Calculated properties

Q: What does hybrid DFT (HSE06) give for TbBiO₃ (space group R3̄)?
A: The conventional cell volume (hexagonal axes, Z = 6) is 472.8 Å³.

Q: What does DFT (PBEsol) give for Li2AuI (space group Fm-3m)?
A: The volume of the conventional unit cell (16 atoms) is 331.6 Å³.

Q: What does MACE-MPA-0 (machine-learned potential) give for BaNa₂HfSe₃S (space group Cm)?
A: The volume of the conventional unit cell (Z = 2) is 453.9 Å³.

Task: estimate the r2SCAN+U result for WOF₂ (space group I4/m).
Answer: cell volume (16 atoms) 243.0 Å³

Q: What does r2SCAN+U give for NiRhF₆ (space group R3̄)?
A: The unit cell volume (hexagonal axes, Z = 3) is 285.1 Å³.

Task: estimate the MACE-MPA-0 (machine-learned potential) result for Ti3NiSi4 (space group Pm).
Answer: cell volume (Z = 1) 112.0 Å³ and volume per atom 14.00 Å³

Task: estimate the PET-MAD-S 1.6 (machine-learned potential) result for YScInN₃ (space group P4/nmm).
Answer: unit cell volume 155.5 Å³ and number of atoms in the cell 12

Q: What does DFT (PBEsol) give for Li₂MgAl₂ (space group R3̄m)?
A: The conventional cell volume (hexagonal axes) is 252.0 Å³ and the number of atoms in the cell is 15.

Task: estimate the DFT (r2SCAN) result for Be₂Ge₂SbP₃ (space group C2).
Answer: cell volume 307.7 Å³ and number of formula units Z 2

Task: estimate the PET-OMAD-S (machine-learned potential) result for HfSiC2 (space group R3m).
Answer: cell volume V (hexagonal axes) 156.4 Å³ and number of formula units Z 3

Task: estimate the DFT (PBEsol) result for SiGe (space group P3m1).
Answer: unit cell volume 212.3 Å³ and number of formula units Z 5

Q: What does PBE0 give for HeSiO₂ (space group P3₁21)?
A: The unit cell volume (12 atoms) is 124.8 Å³ and the volume per atom is 10.40 Å³.

Q: What does PBEsol+D3(BJ)-ATM give for yttrium orthoaluminate (YAlO₃) (space group I4/mcm)?
A: The unit cell volume (20 atoms) is 196.6 Å³ and the volume per atom is 9.829 Å³.

Task: estimate the r2SCAN+U result for K2Co2O5 (space group C2/c).
Answer: unit-cell volume 563.0 Å³ and number of formula units Z 4

Q: What does DFT (PBEsol) give for MoCr3Rh4 (space group I4/mmm) (remark: not the ground state)?
A: The volume of the unit cell (16 atoms) is 206.6 Å³ and the volume per atom is 12.91 Å³.

Task: estimate the DFT (r2SCAN) result for ScRhGe (space group Pnma).
Answer: unit cell volume 199.7 Å³ and number of atoms in the cell 12

Task: estimate the revPBE result for γ-nickel.
Answer: volume of the unit cell 44.44 Å³ and number of atoms in the cell 4

Q: What does DFT (r2SCAN) give for MgP2O6 (space group C2/m)?
A: The conventional cell volume is 202.2 Å³, the number of atoms in the cell is 18 and the volume per atom is 11.23 Å³.

Task: estimate the MACE-MPA-0 (machine-learned potential) result for LaAlSc₂O₆ (space group P3̄m1).
Answer: cell volume V 132.7 Å³, number of atoms in the cell 10 and volume per atom 13.27 Å³

Q: What does r2SCAN+D3(BJ)-ATM give for Li3Sc3Ag3Al2Ga (space group Imm2)?
A: The unit-cell volume is 395.3 Å³, the number of formula units Z is 2 and the volume per atom is 16.47 Å³.

Q: What does DFT (LDA) give for ZrIr₂In (space group P4/mmm)?
A: The unit cell volume (4 atoms) is 65.79 Å³.

Q: What does SevenNet-l3i5 (machine-learned potential) give for Na₂Nb₂Se₃Te (space group Cm)?
A: The unit-cell volume is 355.2 Å³ and the number of formula units Z is 2.

Q: What does DFT (r2SCAN) give for Sr₂CoRh (space group R3m)?
A: The volume of the conventional unit cell (hexagonal axes, Z = 3) is 370.0 Å³.

Q: What does DFT (r2SCAN) give for LaVSi₃ (space group P6₃/mmc)?
A: The unit cell volume is 183.1 Å³, the number of atoms in the cell is 10 and the volume per atom is 18.31 Å³.